{"compound": "NiTa2Cl12", "space_group": "#2", "system": "under uniaxial strain of -3.6% in the [100] direction", "method": "DFT-LDA", "largest spin moment on one atom [μB]": 1.342}
{"compound": "CuAgBiF8", "space_group": "#8", "method": "HSE06+D3(BJ)", "largest spin moment on one atom [μB]": 0.803}
{"compound": "CrO (chromium monoxide)", "space_group": "#131", "system": "(001) plane strained biaxially by -2.4%", "method": "DFT-LDA", "largest spin moment on one atom [μB]": 2.398, "energy relative to the unstrained cell [meV/atom]": 4.738, "mean in-plane stress, positive in tension [GPa]": -3.209}
{"compound": "MnCo5Ge3", "space_group": "#193", "system": "point defect Ni_Co (11-fold site), 1 out of 20", "method": "BEEF-vdW", "remark": "not the ground state", "largest spin moment on one atom [μB]": 2.794}
{"compound": "L12 MnPt3", "system": "ferromagnetic alignment", "method": "GGA-PBEsol", "largest spin moment on one atom [μB]": 3.692, "density of states within about 0.4 eV of the Fermi level [states/eV per atom]": 0.835, "spin polarisation near the Fermi level [%]": 37.19, "measured": "MnPt3 (Cu3Au type, Pm-3m): ordered moment = 3.6 μB (for Mn, 77 K, atomically ordered)"}